When Ba5PdPb4 [P-1] is calculated with DFT (r2SCAN), the total magnetic moment per formula unit is 0.00 μB.
We ran DFT (r2SCAN) on Ir₂Sr₃O₉ [R-3c] and found that its magnetic moment is 0.00 μB/formula unit.
When Fe2Co3Ga [P-3m1] is calculated with DFT (r2SCAN), the net moment per formula unit is 10.03 μB.
When RhMgSb [F-43m] is calculated with DFT (LDA), the magnetic moment is 0.00 μB/formula unit.
When AlZn₃Ni₈Nb₄ [Pm-3m] is calculated with DFT (r2SCAN), the total spin moment is 0.00 μB/formula unit.
We ran MS-PBEl on NiCo₃Pd₄Ge₄ [I-42m] (remark: another spin order may be lower) and found that its magnetic moment is 2.14 μB/formula unit.
We ran DFT (LDA) on AgCo [P6₃/mmc] (remark: another spin order may be lower) and found that its magnetic moment is 1.72 μB/formula unit.
We ran DFT (r2SCAN) on Fe₂OSe [Cmmm] and found that its total magnetic moment is 0.00 μB per formula unit.
We ran r²SCAN+rVV10 on In₂FeSe₃S [R-3m] and found that its magnetic moment per formula unit is 0.00 μB.
We ran DFT (r2SCAN) on SnV₆Ge [Pm-3] and found that its total spin moment is 0.85 μB per formula unit.
When LuLa₁₅Ba₈O₃₂ [R-3m] is calculated with hybrid DFT (HSE06), the magnetic moment is 0.00 μB/formula unit.
When AlCu₂W [Fm-3m] is calculated with DFT-PBE, the magnetic moment per formula unit is 0.00 μB.